Computed values

With r2SCAN, we obtain for 57R-SiC in R3m a mh* (ab plane) of 1.2 m_0 and a hole eff. mass (c direction) of 3.1 m_0. Experiment gives SiC (4H, P63mc) a hole mass of 0.66 m_e (in the basal plane, 298 K) and a hole mass of 1.75 m_e (along c, uppermost valence band, optically detected cyclotron resonance).
With HSE12s, we obtain for Ga₅NiLu in P4/mmm, no. 123 ((001) plane strained biaxially by +3%) an electronic density of states near the Fermi level (within about 0.2 eV) of 0.337 states/eV per atom, a strain energy of 16.23 meV atom⁻¹ and an average in-plane normal stress (+ tensile, − compressive) of 4.836 GPa.
Calculations on Re₃UCs₂O₁₂ in R3̄m, no. 166 with r²SCAN+U yield a Js of 0.11 T and a spin polarization P at the Fermi energy of 8 %.
Calculations on Er on Te's site in Sn2TeSe6 in C2/m (in the growth that favours it most) with r²SCAN+rVV10 with HSE06 band edges yield a formation energy in the 0 charge state with the Fermi level at the valence band maximum of 0.92 eV and a formation energy in the -1 charge state with the Fermi level at the valence band maximum of 0.93 eV.
With r2SCAN, we obtain for Bi₂RuNiZr₂ in I4̄2d, no. 122 a principal component of the electric field gradient at the zirconium site of 3.62 ×10²¹ V/m², an EFG asymmetry parameter η at the Zr site of 0.94, a size of the Zr NMR quadrupolar coupling CQ of 15.4 MHz, a frequency of the uppermost Zr NQR line of 4.12 MHz, a principal component of the electric field gradient at the nickel site of -0.27 ×10²¹ V/m² and an EFG asymmetry parameter η at the Ni site of 0.00.
With r²SCAN+rVV10, we obtain for the hexagonal La(0001)/cubic MgAl₂O₄(111) interface (remark: this method failed a lab check: work of separation) an ideal work of separation (W_sep) of 2.85 J/m^2.
Calculations on PtNb₂Se₄S₂ in C2/m, no. 12 with r²SCAN+rVV10 yield a σ_abs/V for a small spherical nanoparticle in water at λ = 400–700 nm of 7.9 μm²/μm³ and a σ_abs/V for a small spherical nanoparticle in water at λ = 700–1350 nm of 5.1 μm²/μm³.
With r²SCAN+rVV10, we obtain for the GaSe(0001) [P6₃/mmc]/rhombohedral RbHoSe₂(0001) interface an ideal work of separation (W_sep) of 0.19 J/m^2, a shortest film–substrate distance of 3.47 Å and an interface dipole (ID) of 1.92 eV.
Calculations on MoOF in P3m1, no. 156 with r²SCAN+U+rVV10 and HSE06 yield a strongest infrared line wavenumber of 509 1/cm, an absolute infrared intensity of the most intense band of 822 km/mol, a combined IR intensity of all vibrational modes of 1519 km/mol and a maximum polar LO phonon wavenumber of 648 1/cm.
With r2SCAN, we obtain for Y₃LaS₆ in P2₁/m, no. 11 (temperature: 300 K) a κph of 3.4 W/mK, an isotopically pure κph of 3.5 W/mK, a lattice thermal conductivity κL for 100 nm grains of 2.4 W/mK, a phonon thermal diffusivity Dph of 2.2 mm²/s, an isochoric heat capacity Cv of 1.59 MJ/(m³ K) and an anharmonic phonon line width in % of frequency (heat-capacity-weighted average) of 1.5.
Calculations on Ag6Au5Ga in C2/m with r2SCAN yield a computed electronic band gap of 0.00 eV.
Calculations on SrDy2S4 in Pnma with r2SCAN yield an incompressibility of 64 GPa.